{"compound": "BaLaSi2", "space_group": "Cmcm", "method": "HISS", "unit cell volume (16 atoms) [Å³]": 464.2}